When K4ThO4 (potassium thorium oxide) (#12) is calculated with r2SCAN meta-GGA, the total magnetic moment is 0.00 μB/formula unit.

We ran r2SCAN meta-GGA on the Zr-Cu-Au compound Zr6CuAu2 (#189) and found that its total magnetic moment is 0.00 μB/formula unit.

When the Fe-Co-Ni compound Fe2Co3Ni2 (#160) is calculated with GGA-PBEsol (remark: another spin order may be lower), the total magnetic moment is 10.88 μB/formula unit.

When Pu2SOF2 (#115) is calculated with r2SCAN meta-GGA (remark: another spin order may be lower), the total magnetic moment is 10.00 μB/formula unit.

When epsilon-diiron nitride is calculated with r2SCAN meta-GGA, the total magnetic moment is 1.9 μB/formula unit.

When Li6MnCl8 (Fm-3m) is calculated with GGA-PBE (remark: other calculations of this phase find no net moment), the total magnetic moment is 5.00 μB/formula unit.

We ran r²SCAN+rVV10 on AgCuZnSnS4 (#82) and found that its total magnetic moment is 0.00 μB/formula unit.

We ran r2SCAN meta-GGA on Rb2LiZnF6 (R-3m) and found that its total magnetic moment is 1.0 μB/formula unit.

When In2Al3N5 (Pna21) is calculated with r2SCAN meta-GGA, the total magnetic moment is 0.00 μB/formula unit.

When Zn2VSe4 (zinc vanadium selenide) (#82) is calculated with optB88-vdW (remark: another spin order may be lower), the total magnetic moment is 1.00 μB/formula unit.

When Mg2Cu2ZnSi (magnesium copper zinc silicide) (#40) is calculated with r2SCAN meta-GGA, the total magnetic moment is 0.00 μB/formula unit.

We ran GGA-PBEsol on B2 PdAl (Pm-3m) and found that its total magnetic moment is 0.00 μB/formula unit.

When Sr3SbO (#221) is calculated with r²SCAN+rVV10, the total magnetic moment is 0.00 μB/formula unit.

We ran PBE+U on La2RuVO6 (lanthanum ruthenium vanadium oxide) (#123) (remark: another spin order may be lower) and found that its total magnetic moment is 1.03 μB/formula unit.

When La3P2Te (#164) is calculated with r2SCAN meta-GGA, the total magnetic moment is 0.00 μB/formula unit.

We ran r²SCAN+rVV10 on BiSbSe4 (#2) and found that its total magnetic moment is 0.00 μB/formula unit.

When Ti5Ge3 (titanium germanide) (#193) is calculated with r²SCAN+D4, the total magnetic moment is 0.00 μB/formula unit.

When SrP (strontium phosphide) (#189) is calculated with r2SCAN meta-GGA, the total magnetic moment is 0.00 μB/formula unit.

When Ca4IrN3 (calcium iridium nitride) (#38) is calculated with r²SCAN+rVV10, the total magnetic moment is 0.00 μB/formula unit.

When the Mn-Ga compound Mn3Ga (#225) is calculated with LDA (VWN) (remark: not the ground state), the total magnetic moment is 6.54 μB/formula unit.

When BaYPb (P4/nmm) is calculated with GGA-PBE, the total magnetic moment is 0.00 μB/formula unit.

We ran r²SCAN+U+rVV10 on Mg3FeO4 (magnesium iron oxide) (#12) and found that its total magnetic moment is 0.00 μB/formula unit.

When SrSiO3 (strontium metasilicate) (#19) is calculated with r2SCAN meta-GGA, the total magnetic moment is 0.00 μB/formula unit.

We ran r²SCAN+D4 on Cd2SeI2 (#119) and found that its total magnetic moment is 0.00 μB/formula unit.

We ran r²SCAN+rVV10 on Mn3AlAs3 (manganese aluminum arsenide) (#11) and found that its total magnetic moment is 0.00 μB/formula unit.

We ran r²SCAN+rVV10 on Al2Si8C9O (#4) and found that its total magnetic moment is 0.00 μB/formula unit.

We ran r2SCAN meta-GGA on PdAs2O6 (palladium metaarsenate) (#162) and found that its total magnetic moment is 0.00 μB/formula unit.

When KAg2CeI6 (potassium silver cerium iodide) (#148) is calculated with r²SCAN+U, the total magnetic moment is 1.0 μB/formula unit.

We ran r2SCAN meta-GGA on the Mo-Co-Ni compound MoCoNi6 (#194) and found that its total magnetic moment is 4.45 μB/formula unit.

When Ba2CaH2Te2 (#139) is calculated with r2SCAN meta-GGA, the total magnetic moment is 0.00 μB/formula unit.

We ran r2SCAN meta-GGA on the Mo-Co-Pt compound MoCoPt2 (#11) and found that its total magnetic moment is 0.00 μB/formula unit.

We ran mBEEF on the Mn-Co-Zn compound Mn2CoZn (#99) and found that its total magnetic moment is 9.06 μB/formula unit.